With r2SCAN meta-GGA, we obtain for cubic BTO a ρ of 6.059 g/cm^3, an average nearest-neighbour interatomic distance of 2.165 Å, an a-axis length of 3.998 Å and an average nearest-neighbor distance at the 12-coordinate Ba site of 2.827 Å. In the lab, it shows a density of 6.02 g/cm³ (cubic) and a = 4.012 Å (perovskite).

Calculations on Mo13Nb3 in Pm-3m, no. 221 with r2SCAN meta-GGA yield a shear modulus of 115 GPa and a tensile modulus of 300 GPa.

With HSE06+SOC, we obtain for positive charge carriers (holes) in C4H14CdCl4N2 in P2_1/c, no. 14 a max. power factor/τ (T = 300 K) of 13 ×10¹⁰ W/(m K² s), a max. power factor/τ (T = 600 K) of 16 ×10¹⁰ W/(m K² s) and a max. power factor/τ (T = 900 K) of 16 ×10¹⁰ W/(m K² s).

With DFT-LDA, we obtain for Li2H4O2BrI in Pmm2 (+1% uniaxial strain along [001], other dimensions held) (remark: without LO-TO splitting) a highest Γ-point phonon frequency of 3316 cm-1.